Compound & Space group & Functional & Remark & Result \\
\hline
Ti$_{2}$Mo$_{2}$C$_{3}$ & #12 & DFT-r2SCAN & - & C46 -20.8 GPa \\
La$_{2}$IrZn & #11 & DFT-r2SCAN & elastically unstable & C11 75.1 GPa; C12 60.5 GPa; C13 51.6 GPa; C22 87.4 GPa; C23 66.0 GPa; C33 71.2 GPa \\
Ti$_{3}$BiN & #63 & DFT-r2SCAN & - & C11 198 GPa; C12 84.2 GPa; C13 89.2 GPa; C22 128 GPa; C23 99.5 GPa; C33 246 GPa \\
MgV$_{2}$Ga$_{4}$ & #139 & DFT-r2SCAN & - & C11 154 GPa; C12 100 GPa; C13 54.0 GPa; C33 175 GPa; C44 75.0 GPa; C66 94.3 GPa \\
C$_{6}$H$_{10}$INO$_{2}$ & #2 & r2SCAN+rVV10 & - & C11 15.4 GPa; C12 7.4 GPa; C13 8.3 GPa; C22 20.8 GPa; C23 10.7 GPa; C33 25.6 GPa \\
SrMgPt2In & I-4m2 & DFT-r2SCAN & - & C11 110 GPa; C12 59.7 GPa; C13 75.7 GPa; C33 145 GPa; C44 25.4 GPa; C66 30.7 GPa \\
La$_{2}$GeN & #63 & DFT-r2SCAN & - & C11 115 GPa; C12 71.3 GPa; C13 27.6 GPa; C22 182 GPa; C23 51.7 GPa; C33 129 GPa \\
Sc$_{4}$Pt$_{2}$Zn$_{3}$ & #164 & DFT-r2SCAN & - & C11 166 GPa; C12 85.7 GPa; C13 65.0 GPa; C33 141 GPa; C44 30.4 GPa; C14 9.4 GPa \\